First-principles data

PBEsol run on RhAsSe in #198, ε_biax = +1.5% in the (111) plane, all other strains zero finished: lowest optical phonon frequency at Γ (imaginary shown as negative) = 120.3 cm-1, direction-averaged optical dielectric constant = 21.97, isotropically averaged refractive index n(λ → ∞) = 4.688
r2SCAN run on ThRe4P2 (thorium rhenium phosphide) in #65 finished: Th 6d PDOS at E_F (states/eV/Th atom) = 0.28, Th 5f PDOS at E_F (states/eV/Th atom) = 0.18, Re 5d PDOS at E_F (states/eV/Re atom) = 0.30, P 3p PDOS at E_F (states/eV/P atom) = 0.035
r2SCAN run on YScAu4 intermetallic in #123 finished: C11 = 150 GPa, C12 = 101 GPa, C13 = 89.7 GPa, C33 = 222 GPa, C44 = 44.4 GPa, C66 = 79.8 GPa
r2SCAN run on Sc3HfAl8 intermetallic in #160 finished: imaginary dielectric function ε_2 (interband only) at 0.5 eV = 36, imaginary dielectric function ε_2 (interband only) at 0.75 eV = 25, imaginary dielectric function ε_2 (interband only) at 1 eV = 27, imaginary dielectric function ε_2 (interband only) at 1.25 eV = 31, imaginary dielectric function ε_2 (interband only) at 1.5 eV = 40, imaginary dielectric function ε_2 (interband only) at 2 eV = 38
PBEsol+D3(BJ) run on InAl2N3 in P3m1 finished: volume = 12.0 Å³/atom
r2SCAN run on Sc5Pt4Cu intermetallic in #123 finished: unscreened Drude plasma energy = 5.79 eV, lowest of the three principal unscreened plasma energies = 3.38 eV, first (lowest) plasmon energy = 12.35 eV, Q_LSP (−ε′/ε″) at 633 nm = 1.0, solar-weighted absorptance of an optically thick sample = 35 %, visible transmittance T_vis at a film thickness of 10 nm = 56 %
r2SCAN run on Co4Pt intermetallic in #87, (101)-oriented surface, Co-terminated, with Co and Pt beneath finished: mean of the two principal surface stresses (tension positive) = 0.7 N/m
r2SCAN run on Ca3CuIrO6 in C2/c, at 300 K finished: 50% thermal conductivity accumulation frequency = 61 cm-1, 90% thermal conductivity accumulation frequency = 220 cm-1